DFT results

Q: What does r2SCAN+rVV10 give for fcc Cu(100) grown on tetragonal Hf5Te4(110)?
A: The ideal work of separation (W_sep) is 1.80 J/m^2, the closest atomic contact across the interface is 2.64 Å and the contact potential difference Φ(Cu) − Φ(Hf5Te4) is 1.09 eV.

Q: What does HSE06 give for I6NaVW (P4_2/m)?
A: The calculated direct band gap is 2.55 eV, the ρ is 5.12 g/cm³ and the E_hull (compound itself excluded from the hull) is 133 meV atom⁻¹.